Computed values

[r2SCAN meta-GGA] SrPd3Zn2 (P6/mmm) (remark: metallic, and in good metals electrons carry most of the heat): Pugh ratio (K/G) = 2.14, longitudinal sound velocity vL = 4.55 km s⁻¹, S-wave velocity VS = 2.44 km s⁻¹, Debye-averaged speed of sound = 2.73 km s⁻¹, ΘD = 308 K, amorphous limit of the lattice thermal conductivity = 0.76 W/mK
[SCAN] TaPt7 (C2/m): heat of formation = -0.48 eV per atom
[r2SCAN meta-GGA] CdZnIn₄O₈ (cadmium zinc indium oxide) (R3m, rhombohedral): conduction-band effective mass = 0.20 m₀
[r2SCAN+rVV10 with HSE06 band edges] cubic C(111)/trigonal CaZn₂P₂(0001) heterostructure: conduction band offset Ec(film) − Ec(substrate) = 3.53 eV
[r2SCAN meta-GGA] Ti₂FeB₂ (titanium iron boride) (Cmmm, orthorhombic) (remark: metallic, and in good metals electrons carry most of the heat): Pugh ratio (K/G) = 1.15, longitudinal sound velocity vL = 8.41 km s⁻¹, S-wave velocity VS = 5.34 km s⁻¹, Debye-averaged speed of sound = 5.87 km s⁻¹, ΘD = 800 K, amorphous limit of the lattice thermal conductivity = 2.2 W/mK
[r2SCAN+rVV10] C₁₃H₉BF₂N₂S (Cc, monoclinic): shear modulus = 5.4 GPa, tensile modulus = 13.8 GPa, Poisson ratio = 0.29, density = 1.59 g/cm^3, inverse volume compressibility = 10.5 GPa, universal elastic anisotropy (AU) = 1.3
[r2SCAN+rVV10] h-BN, -3.6% uniaxial strain along [1-100]: strain averaged over the two transverse directions = 0.257 %
[r2SCAN meta-GGA] VFeAlC (vanadium iron aluminum carbide) (P3̄m1, trigonal): number of 2p electrons per carbon atom in filled states = 3.3, centre of gravity of the occupied C 2p states with respect to the Fermi energy = -5.27 eV
[PET-OMat-S (machine-learned potential)] Sn3Si4C3 (R3m), +2% biaxial strain in the (0001) plane: lowest zone-center optical phonon frequency (negative if imaginary) = 59.58 cm⁻¹
[AM05] YGe3 (Cmcm): computed band-gap energy = 0.00 eV
[r2SCAN meta-GGA] ScPtZn₄ intermetallic (Pmma, orthorhombic): number of 3d electrons per scandium atom in filled states = 2.1, centre of gravity of the occupied Sc 3d states with respect to the Fermi energy = -1.88 eV, number of 5d electrons per platinum atom in filled states = 9.3, centre of gravity of the occupied Pt 5d states with respect to the Fermi energy = -3.81 eV, number of 3d electrons per zinc atom in filled states = 10, centre of gravity of the occupied Zn 3d states with respect to the Fermi energy = -7.45 eV
[r2SCAN meta-GGA] Co₂Te₃ (cobalt telluride) (R3̄c, rhombohedral): heat of formation = -0.08 eV per atom